DFT results

crystal & space group & functional & result \\
\hline
Nb2CrMn & P4/mmm & r²SCAN & mean Bader basin volume V$_{Bader}$ of Nb 15.0 Å3; mean Bader basin volume V$_{Bader}$ of Cr 13.5 Å3; mean Bader basin volume V$_{Bader}$ of Mn 14.6 Å3 \\
intermetallic Rh$_2$IrZn$_9$ & P$\bar{1}$ & r²SCAN & mean Bader basin volume V$_{Bader}$ of Rh 17.2 Å3; mean Bader basin volume V$_{Bader}$ of Ir 20.2 Å3; mean Bader basin volume V$_{Bader}$ of Zn 12.2 Å3 \\
nickel indium germanide (Ni$_3$InGe$_2$) & P6/mmm & r²SCAN & mean Bader basin volume V$_{Bader}$ of Ni 12.2 Å3; mean Bader basin volume V$_{Bader}$ of In 19.4 Å3; mean Bader basin volume V$_{Bader}$ of Ge 16.2 Å3 \\
AgSbSe2 & C2/c & r2SCAN+rVV10 & mean Bader basin volume V$_{Bader}$ of Ag 21.3 Å3; mean Bader basin volume V$_{Bader}$ of Sb 24.6 Å3; mean Bader basin volume V$_{Bader}$ of Se 27.7 Å3 \\
C$_{21}$H$_{14}$ClFO$_2$ & P$\bar{1}$ & r2SCAN+rVV10 & mean Bader basin volume V$_{Bader}$ of C 10.6 Å3; mean Bader basin volume V$_{Bader}$ of H 6.3 Å3; mean Bader basin volume V$_{Bader}$ of O 15.1 Å3; mean Bader basin volume V$_{Bader}$ of Cl 28.9 Å3; mean Bader basin volume V$_{Bader}$ of F 16.2 Å3 \\
BiIn2GaS6 & P21/m & r2SCAN+rVV10 & mean Bader basin volume V$_{Bader}$ of Bi 22.4 Å3; mean Bader basin volume V$_{Bader}$ of In 15.0 Å3; mean Bader basin volume V$_{Bader}$ of Ga 12.9 Å3; mean Bader basin volume V$_{Bader}$ of S 27.5 Å3 \\
C$_{12}$H$_{16}$Cd$_5$Cl$_2$N$_{28}$O$_2$ & P$\bar{1}$ & r2SCAN+rVV10 & mean Bader basin volume V$_{Bader}$ of Cd 15.3 Å3; mean Bader basin volume V$_{Bader}$ of C 7.7 Å3; mean Bader basin volume V$_{Bader}$ of O 12.8 Å3; mean Bader basin volume V$_{Bader}$ of N 13.3 Å3; mean Bader basin volume V$_{Bader}$ of H 6.5 Å3; mean Bader basin volume V$_{Bader}$ of Cl 33.2 Å3 \\
CdCs$_2$I$_3$Cl & Immm & r2SCAN+rVV10 & mean Bader basin volume V$_{Bader}$ of Cs 40.3 Å3; mean Bader basin volume V$_{Bader}$ of Cd 17.6 Å3; mean Bader basin volume V$_{Bader}$ of I 52.5 Å3; mean Bader basin volume V$_{Bader}$ of Cl 32.4 Å3 \\